Simulation summary

HSE12 predicts that α-TeVO4 in #14 has a total magnetic moment per formula unit of 1.00 μB. r²SCAN predicts that Ba2CuOsO6 in #139 has a net moment per formula unit of 2.57 μB. PBE+U predicts that half-Heusler GdNiSb (remark: other calculations of this phase find no net moment) has a magnetic moment of 7.00 μB per formula unit. HSE06 gives rhombohedral AgSbTe2 a net moment of 0.00 μB per formula unit. r2SCAN+D4 predicts that H4POBr in #1 has a net moment per formula unit of 0.00 μB. r2SCAN+rVV10 gives wurtzite ZnSe in P63mc a total spin moment of 0.00 μB per formula unit. r²SCAN gives CrRu2Zn2 in #139 a total spin moment per formula unit of 1.01 μB. r2SCAN+U gives hexagonal CsMnF3 in P63/mmc a total magnetic moment per formula unit of 0.00 μB. LDA predicts that HfVSe4 in #10 has a total magnetic moment per formula unit of 1.02 μB. r²SCAN gives Hf2CrPt9 in #123 a total magnetic moment of 3.29 μB per formula unit. WC gives Fe2VCSn in #123 (remark: not the ground state) a magnetic moment of 3.87 μB per formula unit. r2SCAN+rVV10 gives Bi2MnTe4 in #12 a magnetic moment per formula unit of 0.00 μB. BLYP gives Co4InGe in #187 (remark: another spin order may be lower) a magnetic moment of 3.82 μB per formula unit. r2SCAN+U predicts that Ni2FeO3(OH) in #6 has a magnetic moment per formula unit of 1.00 μB. r²SCAN predicts that Tb4CBi2 in #139 (remark: 4f moments left out) has a net magnetic moment of 0.00 μB per formula unit. r²SCAN predicts that Y2Mn2O5N in Pmn21 has a total magnetic moment of 0.00 μB/formula unit.